DFT results

Formula  Space group  System  Functional  Strain normal to the (0001) plane [%]
NaNCO  R3m  +1.5% biaxial strain in the (0001) plane  r2SCAN  -0.700